Q: What does GGA-PBEsol give for SrMgAgBi [F-43m]?
A: The lowest optical phonon at the zone centre (negative if imaginary) is 58.03 cm⁻¹, the mean linear thermal expansion coefficient at 300 K is 28.34 10⁻⁶/K, the mean Grüneisen parameter at 300 K is 2.281, the heat capacity at constant pressure at 300 K is 104.28 J/(mol K) and the entropy at 298.15 K is 203.28 J/(mol K).

Q: What does PET-OMAD-S (machine-learned potential) give for GaSc2In2N5 [C2/m]?
A: The lowest optical phonon at the zone centre (negative if imaginary) is 113.0 cm⁻¹, the mean linear thermal expansion coefficient at 300 K is 11.32 10⁻⁶/K, the mean Grüneisen parameter at 300 K is 2.163, the heat capacity at constant pressure at 300 K is 207.8 J/(mol K) and the entropy at 298.15 K is 212.0 J/(mol K).

Task: estimate the PET-OMAD-S (machine-learned potential) result for MgSnO3 [R32].
Answer: lowest optical phonon at the zone centre (negative if imaginary) 193.4 cm⁻¹, mean linear thermal expansion coefficient at 300 K 7.657 10⁻⁶/K, mean Grüneisen parameter at 300 K 1.269, heat capacity at constant pressure at 300 K 95.85 J/(mol K) and entropy at 298.15 K 84.30 J/(mol K)

Q: What does PET-OMAD-S (machine-learned potential) give for Al2CS [I-42d]?
A: The lowest optical phonon at the zone centre (negative if imaginary) is 181.8 cm⁻¹, the mean linear thermal expansion coefficient at 300 K is 3.830 10⁻⁶/K, the mean Grüneisen parameter at 300 K is 0.642, the heat capacity at constant pressure at 300 K is 74.00 J/(mol K) and the entropy at 298.15 K is 67.20 J/(mol K).

In the lab, MgH2 (P42/mnm) shows a heat capacity of 35.4 J/(mol K) (single crystal, 298 K).
Task: estimate the PET-OMAD-S (machine-learned potential) result for α-MgH2 [P42/mnm].
Answer: lowest optical phonon at the zone centre (negative if imaginary) 176.8 cm⁻¹, mean linear thermal expansion coefficient at 300 K 7.065 10⁻⁶/K, thermal expansion coefficient across the c axis at 300 K 5.196 10⁻⁶/K, thermal expansion coefficient along the c axis at 300 K 10.80 10⁻⁶/K, mean Grüneisen parameter at 300 K 0.559 and heat capacity at constant pressure at 300 K 36.00 J/(mol K)

Q: What does PET-OMAD-S (machine-learned potential) give for Ga3AlBAs5 [Imm2]?
A: The lowest optical phonon at the zone centre (negative if imaginary) is 58.35 cm⁻¹, the mean linear thermal expansion coefficient at 300 K is 4.972 10⁻⁶/K, the mean Grüneisen parameter at 300 K is 0.623, the heat capacity at constant pressure at 300 K is 223.5 J/(mol K) and the entropy at 298.15 K is 301.4 J/(mol K).

Q: What does GGA-PBEsol give for AuAgSe4 [P2/c]?
A: The lowest optical phonon at the zone centre (negative if imaginary) is 53.22 cm⁻¹, the mean linear thermal expansion coefficient at 300 K is 14.88 10⁻⁶/K, the mean Grüneisen parameter at 300 K is 1.021, the heat capacity at constant pressure at 300 K is 145.98 J/(mol K) and the entropy at 298.15 K is 245.94 J/(mol K).

Q: What does GGA-PBEsol give for Sc5YN6 [P2/m]?
A: The lowest optical phonon at the zone centre (negative if imaginary) is 164.3 cm⁻¹, the mean linear thermal expansion coefficient at 300 K is 8.240 10⁻⁶/K, the mean Grüneisen parameter at 300 K is 1.832, the heat capacity at constant pressure at 300 K is 235.1 J/(mol K) and the entropy at 298.15 K is 197.9 J/(mol K).